{"compound": "rhombohedral Tb₅Al₄C₆H₂", "space_group": "R3m", "method": "r²SCAN", "unit cell volume (hexagonal axes, 51 atoms) [Å³]": 697.2}
{"compound": "tetragonal Al₄CuPt₅", "space_group": "P4/mmm", "method": "HSE06", "unit-cell volume [Å³]": 141.7, "number of atoms in the cell": 10}